First-principles data

Crystal & Method & Remark & Result \\
\hline
GaAs$_{0.1875}$P$_{0.625}$Sb$_{0.1875}$/Al$_{0.4375}$Ga$_{0.5625}$P$_{0.625}$Sb$_{0.375}$ heterojunction grown on GaAs(001) & HSE06+SOC & - & valence band offset of GaAs$_{0.1875}$P$_{0.625}$Sb$_{0.1875}$ with respect to Al$_{0.4375}$Ga$_{0.5625}$P$_{0.625}$Sb$_{0.375}$ -0.109 eV; calculated band gap E$_{g}$ of GaAs$_{0.1875}$P$_{0.625}$Sb$_{0.1875}$ 1.591 eV; calculated band gap E$_{g}$ of Al$_{0.4375}$Ga$_{0.5625}$P$_{0.625}$Sb$_{0.375}$ 1.441 eV \\
β-In$_{0.25}$Ga$_{1.75}$O$_{3}$/β-Al$_{0.5}$In$_{0.5}$GaO$_{3}$ heterojunction grown on β-Al$_{0.5}$In$_{0.5}$GaO$_{3}$($\bar{2}$01) & a dielectric-dependent hybrid+SOC & this method failed a lab check: barrier for holes & valence band offset of β-In$_{0.25}$Ga$_{1.75}$O$_{3}$ with respect to β-Al$_{0.5}$In$_{0.5}$GaO$_{3}$ -0.223 eV \\